First-principles data

## Al2In2BiAsSb2 [Fmm2, #42]
GGA-PBEsol results
conventional cell volume (Z = 4): 981.9 Å³
volume per atom: 30.68 Å³

## Al5AsSb4 [Cm]
PET-MAD-S 1.6+D3(BJ) (machine-learned potential) results
conventional cell volume: 553.5 Å³
number of atoms in the cell: 20

## Mn3N2 [I4/mmm, #139]
GGA-PBE results
conventional cell volume (Z = 2): 97.80 Å³

## MgGa5P4 [R3m, #160]
RPBE results
conventional cell volume (hexagonal axes): 691.4 Å³
number of atoms in the cell: 30

## HfTiSe4 [I-4m2, #119]
MACE-MPA-0 (machine-learned potential) results
conventional cell volume: 305.3 Å³
number of formula units Z: 2

## Ba2LaVO6 [Fm-3m]
r²SCAN results
conventional cell volume (Z = 4): 609.2 Å³
volume per atom: 15.23 Å³

## Ga4SeS3 [P3m1, #156]
PET-OMat-S+D3(BJ) (machine-learned potential) results
conventional cell volume: 178.0 Å³
number of formula units Z: 1

## NaLiRhF5 [C2/c, #15]
r²SCAN results
conventional cell volume (32 atoms): 394.2 Å³
volume per atom: 12.32 Å³

## Ti4WCo3 [P4/mmm]
MS0 results
conventional cell volume: 109.1 Å³
number of atoms in the cell: 8

## Sr24MgIr7O48 [P-1, #2]
HSE results
conventional cell volume: 1135 Å³
number of formula units Z: 1

## NbZrN2 [C2/m, #12]
PET-OMat-S (machine-learned potential) results
conventional cell volume: 278.0 Å³
number of atoms in the cell: 24

## Li3FeN2 [P1]
r²SCAN results
conventional cell volume (Z = 3): 164.7 Å³

## SrPd5Ga2 [Immm]
r²SCAN results
conventional cell volume (16 atoms): 285.9 Å³
volume per atom: 17.87 Å³

## As2S2Te [I4_1md, #109]
GGA-PBE results
conventional cell volume (Z = 4): 606.6 Å³

## Ru6Zn2Si3Ge [I4mm]
MACE-MPA-0 (machine-learned potential) results
conventional cell volume: 316.8 Å³
number of formula units Z: 2

## Mo3Rh2Ni [P-6m2, #187]
HSE results
conventional cell volume: 83.23 Å³
number of atoms in the cell: 6

## HfPd2 [I4/mmm]
WC results
conventional cell volume (Z = 2): 99.08 Å³

## In2AlGaS6 [P1]
r²SCAN results
conventional cell volume (10 atoms): 241.7 Å³

## Ag2Zn3O4 [P-3m1, #164]
r²SCAN results
conventional cell volume (9 atoms): 101.0 Å³
volume per atom: 11.22 Å³

## MoAlB4 [P6/mmm]
GGA-PBEsol results
conventional cell volume: 51.20 Å³
number of formula units Z: 1

## PbZnSe2 [I-42d, #122]
optB86b-vdW results
conventional cell volume (Z = 4): 417.2 Å³
volume per atom: 26.08 Å³

## Tl5AgO2S [P4/mmm, #123]
r²SCAN results
conventional cell volume: 253.4 Å³
number of atoms in the cell: 9
volume per atom: 28.15 Å³

## TlInPbBr2I2 [Cm]
HSE results
conventional cell volume: 568.3 Å³
number of formula units Z: 2
volume per atom: 40.60 Å³

## HfAgZn [P-6m2, #187]
MS0 results
conventional cell volume: 50.95 Å³
number of atoms in the cell: 3

## ZnP4 [P41212]
r²SCAN results
conventional cell volume: 364.8 Å³
number of atoms in the cell: 20

## MgTaNi2 [P4/mmm, #123]
r²SCAN results
conventional cell volume (Z = 1): 59.21 Å³
volume per atom: 14.80 Å³

## NaCuTe [F-43m, #216]
GGA-PBE results
conventional cell volume: 268.6 Å³
number of formula units Z: 4

## Al2TaBiO8 [P2]
PET-OMAD-S (machine-learned potential) results
conventional cell volume (12 atoms): 125.3 Å³

## MnFeSi [Pnma, #62]
r²SCAN results
conventional cell volume (12 atoms): 147.7 Å³

## LaScTaNbO8 [Cm]
SevenNet-l3i5 (machine-learned potential) results
conventional cell volume (24 atoms): 336.2 Å³

## Hf3O [P6_3/mmc, #194]
r²SCAN results
conventional cell volume: 137.9 Å³
number of formula units Z: 2
volume per atom: 17.24 Å³

## RbSb2 [C2/m, #12]
MACE-MPA-0 (machine-learned potential) results
conventional cell volume (12 atoms): 503.8 Å³
volume per atom: 41.98 Å³